Q: What does HSE06 give for Be2AlCN (P3m1)?
A: The theoretical Eg is 2.96 eV.